Simulation summary

## Fe4Mn [Fmmm]
r²SCAN results
shear modulus: 46 GPa

## IrNbRhZn [I-4m2]
r²SCAN results
Nb 4d PDOS per atom integrated over occupied states: 4.2
centre of gravity of the occupied Nb 4d states with respect to the Fermi energy: -3.39 eV
Rh 4d PDOS per atom integrated over occupied states: 8.4
centre of gravity of the occupied Rh 4d states with respect to the Fermi energy: -2.99 eV
Ir 5d PDOS per atom integrated over occupied states: 8.1
centre of gravity of the occupied Ir 5d states with respect to the Fermi energy: -3.23 eV

## double perovskite CoFeLa2O6 (11-20) [R-3], 2 O termination above O, from the bulk band edges
r2SCAN+U results
surface electron affinity (EA): 4.0 eV

## zinc-blende MgSe [F-43m]
r2SCAN+D3(BJ) results
theoretical largest spacing between adjacent energy levels near the Fermi level: 3.336 eV
theoretical E_LUMO − E_HOMO: 3.336 eV
observed: band gap = 4.05 eV (zinc blende, 300 K)

## BaClF6P [R3m]
HSE06 results
theoretical smallest valence-to-conduction band separation at the same k-point: 7.03 eV
theoretical band gap in the presence of spin-orbit coupling: 7.03 eV

## Al substituting for Ge at the interface between GaAs and the Ge(110) substrate, incorporated dose: 1.46x10^14 at/cm2
r²SCAN results
site energy w.r.t. the main interface site (substitutional, bulk-like Ge): 0.21 eV
relative energy when replacing Ge in the 4th Ge atomic layer (main interface site taken as zero): 0.21 eV
energy difference ΔE (substitutional site in the 2nd Ge atomic plane minus main interfacial site): 0.22 eV
energy with respect to the main interfacial site when replacing Ge in the first atomic layer of germanium: 0.00 eV

## BaCuIr2 [R3m]
r²SCAN results
abs. cross section per particle volume (small sphere in water, 400–700 nm): 13 μm²/μm³
abs. cross section per particle volume (small sphere in water, 700–1350 nm): 5.7 μm²/μm³

## GeSi7Ti4 [P-1], at T = 300 K
r²SCAN results
cubic force at classical thermal amplitudes (% of harmonic): 14
percentage contribution of four-phonon processes to the scattering of heat-carrying phonons: 5
off-diagonal contribution to lattice thermal conductivity in percent: 5